First-principles data

Calculations on MgPtGe (space group F-43m) with r2SCAN meta-GGA yield an unscreened Drude plasma energy of 7.29 eV, a lowest plasmon energy of 16.13 eV, a negative of the ratio of the real to the imaginary part of the permittivity at 633 nm of 2.6, a solar energy absorption of an opaque layer of 25 %, a VLT (10 nm film) of 58 % and an average interband contribution to Im(ε) in the 800–2500 nm range of 22.
With r2SCAN meta-GGA, we obtain for Al5Ga8Zn (space group I-4) an unscreened Drude plasma energy of 5.40 eV, a minimum principal-axis bare plasma energy ħω_p,min of 5.29 eV, a lowest plasmon energy of 14.13 eV, a negative of the ratio of the real to the imaginary part of the permittivity at 633 nm of 0.91, a solar energy absorption of an opaque layer of 18 % and a VLT (10 nm film) of 8 %.
Calculations on Zn4Ag (space group Immm) with r2SCAN meta-GGA yield an unscreened Drude plasma energy of 8.72 eV, a minimum principal-axis bare plasma energy ħω_p,min of 7.52 eV, a lowest plasmon energy of 10.76 eV, a negative of the ratio of the real to the imaginary part of the permittivity at 633 nm of 1.7, a solar energy absorption of an opaque layer of 16 % and a VLT (10 nm film) of 19 %.
With r2SCAN meta-GGA, we obtain for Ni4TmP2 (space group P4_2/mnm) an unscreened Drude plasma energy of 2.84 eV, a minimum principal-axis bare plasma energy ħω_p,min of 2.63 eV, a lowest plasmon energy of 19.40 eV, a negative of the ratio of the real to the imaginary part of the permittivity at 633 nm of 0.27, a solar energy absorption of an opaque layer of 43 % and a VLT (10 nm film) of 36 %.
Calculations on ordered Ni3As0.5P0.5 (space group Amm2) with r2SCAN meta-GGA yield an unscreened Drude plasma energy of 4.04 eV, a minimum principal-axis bare plasma energy ħω_p,min of 3.42 eV, a lowest plasmon energy of 19.47 eV, a negative of the ratio of the real to the imaginary part of the permittivity at 633 nm of 0.15, a solar energy absorption of an opaque layer of 41 % and a VLT (10 nm film) of 30 %.
Calculations on Rh2Mg4GeSi (space group P-6m2) with r2SCAN meta-GGA yield an unscreened Drude plasma energy of 5.15 eV, a minimum principal-axis bare plasma energy ħω_p,min of 1.14 eV, a lowest plasmon energy of 16.57 eV, a solar energy absorption of an opaque layer of 43 % and a width of the hyperbolic region of 0.31 eV.
With r2SCAN meta-GGA, we obtain for In3WHf4 (space group P4/mmm) an unscreened Drude plasma energy of 3.65 eV, a minimum principal-axis bare plasma energy ħω_p,min of 1.38 eV, a lowest plasmon energy of 14.74 eV, a solar energy absorption of an opaque layer of 44 %, a VLT (10 nm film) of 20 % and a width of the hyperbolic region of 0.00 eV.
Calculations on BiAuLi2 (space group F-43m) with r2SCAN meta-GGA yield an unscreened Drude plasma energy of 3.48 eV, a lowest plasmon energy of 12.28 eV, a solar energy absorption of an opaque layer of 55 %, a VLT (10 nm film) of 35 % and an average interband contribution to Im(ε) in the 800–2500 nm range of 17.
Calculations on Al9FeMg3Si5 (space group P-62m) with r2SCAN meta-GGA yield an unscreened Drude plasma energy of 2.99 eV, a minimum principal-axis bare plasma energy ħω_p,min of 2.89 eV, a lowest plasmon energy of 16.60 eV, a solar energy absorption of an opaque layer of 40 %, a VLT (10 nm film) of 10 % and a width of the hyperbolic region of 0.00 eV.
Calculations on Bi6InCa2 (space group C2/m) with r2SCAN+rVV10 yield an unscreened Drude plasma energy of 3.88 eV, a minimum principal-axis bare plasma energy ħω_p,min of 2.64 eV, a lowest plasmon energy of 12.83 eV, a negative of the ratio of the real to the imaginary part of the permittivity at 633 nm of 0.48, a solar energy absorption of an opaque layer of 34 % and a VLT (10 nm film) of 20 %.
Calculations on Ca2Rh4PdSb3 (space group P-4m2) with r2SCAN meta-GGA yield an unscreened Drude plasma energy of 3.14 eV, a minimum principal-axis bare plasma energy ħω_p,min of 2.71 eV, a lowest plasmon energy of 14.19 eV, a negative of the ratio of the real to the imaginary part of the permittivity at 633 nm of 0.29, a solar energy absorption of an opaque layer of 42 % and a VLT (10 nm film) of 32 %.
Calculations on Ti2ScBa3O9 (space group P-3m1) with r2SCAN meta-GGA yield an unscreened Drude plasma energy of 1.43 eV, a minimum principal-axis bare plasma energy ħω_p,min of 1.07 eV, a lowest plasmon energy of 0.92 eV, a transparency bandwidth above the plasmon resonance of 2.47 eV, a solar energy absorption of an opaque layer of 84 % and a VLT (10 nm film) of 93 %.
With r2SCAN meta-GGA, we obtain for La3Zn2Al7 (space group R-3m) an unscreened Drude plasma energy of 3.01 eV, a minimum principal-axis bare plasma energy ħω_p,min of 2.92 eV, a lowest plasmon energy of 13.19 eV, a negative of the ratio of the real to the imaginary part of the permittivity at 633 nm of 0.19, a solar energy absorption of an opaque layer of 34 % and a VLT (10 nm film) of 14 %.
With r2SCAN meta-GGA, we obtain for Cu6Ca2Sb5 (space group I4/mmm) an unscreened Drude plasma energy of 3.15 eV, a minimum principal-axis bare plasma energy ħω_p,min of 2.75 eV, a lowest plasmon energy of 14.02 eV, a solar energy absorption of an opaque layer of 51 %, a VLT (10 nm film) of 24 % and a width of the hyperbolic region of 0.00 eV.
Calculations on Au2LaSr (space group P4/mmm) with r2SCAN meta-GGA yield an unscreened Drude plasma energy of 4.83 eV, a minimum principal-axis bare plasma energy ħω_p,min of 4.46 eV, a lowest plasmon energy of 2.80 eV, a transparency bandwidth above the plasmon resonance of 0.00 eV, a negative of the ratio of the real to the imaginary part of the permittivity at 633 nm of 0.70 and a solar energy absorption of an opaque layer of 38 %.
Calculations on Al2CoFe (space group P4/mmm) with r2SCAN meta-GGA yield an unscreened Drude plasma energy of 4.61 eV, a minimum principal-axis bare plasma energy ħω_p,min of 4.34 eV, a solar energy absorption of an opaque layer of 47 %, a VLT (10 nm film) of 32 % and an average interband contribution to Im(ε) in the 800–2500 nm range of 20.
With r2SCAN meta-GGA, we obtain for YSc2Au4In (space group R-3m) an unscreened Drude plasma energy of 3.22 eV, a minimum principal-axis bare plasma energy ħω_p,min of 3.14 eV, a lowest plasmon energy of 12.08 eV, a negative of the ratio of the real to the imaginary part of the permittivity at 633 nm of 0.43, a solar energy absorption of an opaque layer of 39 % and a VLT (10 nm film) of 31 %.
Calculations on ZnNb2Ta (space group P4/mmm) with r2SCAN meta-GGA yield an unscreened Drude plasma energy of 4.83 eV, a minimum principal-axis bare plasma energy ħω_p,min of 4.29 eV, a lowest plasmon energy of 19.57 eV, a negative of the ratio of the real to the imaginary part of the permittivity at 633 nm of 0.12, a solar energy absorption of an opaque layer of 37 % and a VLT (10 nm film) of 18 %.
Calculations on Y2PtAg (space group Pmc21) with r2SCAN meta-GGA yield an unscreened Drude plasma energy of 3.29 eV, a minimum principal-axis bare plasma energy ħω_p,min of 2.84 eV, a lowest plasmon energy of 11.99 eV, a negative of the ratio of the real to the imaginary part of the permittivity at 633 nm of 0.37, a solar energy absorption of an opaque layer of 41 % and a VLT (10 nm film) of 39 %.
With r2SCAN meta-GGA, we obtain for IrAu2Sn4 (space group C2/m) an unscreened Drude plasma energy of 5.07 eV, a minimum principal-axis bare plasma energy ħω_p,min of 3.93 eV, a lowest plasmon energy of 14.03 eV, a negative of the ratio of the real to the imaginary part of the permittivity at 633 nm of 0.16, a solar energy absorption of an opaque layer of 36 % and a VLT (10 nm film) of 20 %.
Calculations on Sn4Pd3IrBa2 (space group P-4m2) with r2SCAN meta-GGA yield an unscreened Drude plasma energy of 4.14 eV, a minimum principal-axis bare plasma energy ħω_p,min of 2.45 eV, a lowest plasmon energy of 11.58 eV, a negative of the ratio of the real to the imaginary part of the permittivity at 633 nm of 0.60, a solar energy absorption of an opaque layer of 38 % and a VLT (10 nm film) of 40 %.
Calculations on LaNiSn (space group Pnma) with r2SCAN meta-GGA yield an unscreened Drude plasma energy of 2.66 eV, a minimum principal-axis bare plasma energy ħω_p,min of 2.23 eV, a lowest plasmon energy of 13.21 eV, a solar energy absorption of an opaque layer of 49 %, a VLT (10 nm film) of 26 % and a width of the hyperbolic region of 0.00 eV.
Calculations on YSc5Al6 (space group Immm) with r2SCAN meta-GGA yield an unscreened Drude plasma energy of 3.27 eV, a lowest plasmon energy of 14.39 eV, a negative of the ratio of the real to the imaginary part of the permittivity at 633 nm of 0.02, a solar energy absorption of an opaque layer of 43 %, a VLT (10 nm film) of 17 % and a width of the hyperbolic region of 0.00 eV.
Calculations on PdSr2Si (space group Amm2) with r2SCAN meta-GGA yield an unscreened Drude plasma energy of 2.97 eV, a minimum principal-axis bare plasma energy ħω_p,min of 1.44 eV, a lowest plasmon energy of 7.05 eV, a negative of the ratio of the real to the imaginary part of the permittivity at 633 nm of 0.06, a solar energy absorption of an opaque layer of 53 % and a VLT (10 nm film) of 45 %.
With r2SCAN meta-GGA, we obtain for CuAgAu4 (space group Cmmm) an unscreened Drude plasma energy of 8.20 eV, a minimum principal-axis bare plasma energy ħω_p,min of 7.93 eV, a negative of the ratio of the real to the imaginary part of the permittivity at 633 nm of 1.9, a solar energy absorption of an opaque layer of 20 %, a VLT (10 nm film) of 46 % and a width of the hyperbolic region of 0.00 eV.
Calculations on Sn2Rh4YCa (space group P-6m2) with r2SCAN meta-GGA yield an unscreened Drude plasma energy of 3.98 eV, a minimum principal-axis bare plasma energy ħω_p,min of 2.17 eV, a lowest plasmon energy of 12.55 eV, a negative of the ratio of the real to the imaginary part of the permittivity at 633 nm of 0.35, a solar energy absorption of an opaque layer of 40 % and a VLT (10 nm film) of 31 %.
With r2SCAN meta-GGA, we obtain for Al5Y (space group P6_322) an unscreened Drude plasma energy of 4.13 eV, a minimum principal-axis bare plasma energy ħω_p,min of 3.34 eV, a lowest plasmon energy of 15.03 eV, a negative of the ratio of the real to the imaginary part of the permittivity at 633 nm of 0.63, a solar energy absorption of an opaque layer of 25 % and a VLT (10 nm film) of 11 %.
With r2SCAN meta-GGA, we obtain for CaCu4Ga6 (space group P-6m2) an unscreened Drude plasma energy of 5.43 eV, a minimum principal-axis bare plasma energy ħω_p,min of 5.03 eV, a lowest plasmon energy of 13.72 eV, a negative of the ratio of the real to the imaginary part of the permittivity at 633 nm of 0.74, a solar energy absorption of an opaque layer of 25 % and a VLT (10 nm film) of 17 %.
With r2SCAN meta-GGA, we obtain for SnRh8Sb2 (space group Immm) an unscreened Drude plasma energy of 2.75 eV, a minimum principal-axis bare plasma energy ħω_p,min of 2.45 eV, a lowest plasmon energy of 17.34 eV, a negative of the ratio of the real to the imaginary part of the permittivity at 633 nm of 0.37, a solar energy absorption of an opaque layer of 34 % and a VLT (10 nm film) of 16 %.
Calculations on Sn2Mg2CaBa (space group P-3m1) with r2SCAN meta-GGA yield an unscreened Drude plasma energy of 1.86 eV, a lowest plasmon energy of 11.05 eV, a solar energy absorption of an opaque layer of 54 %, a VLT (10 nm film) of 22 %, a width of the hyperbolic region of 0.00 eV and an average interband contribution to Im(ε) in the 800–2500 nm range of 7.4.
Calculations on Zn2Th (space group P6/mmm) with r2SCAN meta-GGA yield an unscreened Drude plasma energy of 4.70 eV, a minimum principal-axis bare plasma energy ħω_p,min of 4.38 eV, a lowest plasmon energy of 13.59 eV, a negative of the ratio of the real to the imaginary part of the permittivity at 633 nm of 0.39, a solar energy absorption of an opaque layer of 35 % and a VLT (10 nm film) of 18 %.
Calculations on Ga4Pd7Y3 (space group C2/m) with r2SCAN meta-GGA yield an unscreened Drude plasma energy of 3.24 eV, a minimum principal-axis bare plasma energy ħω_p,min of 2.70 eV, a lowest plasmon energy of 12.75 eV, a negative of the ratio of the real to the imaginary part of the permittivity at 633 nm of 0.23, a solar energy absorption of an opaque layer of 40 % and a VLT (10 nm film) of 27 %.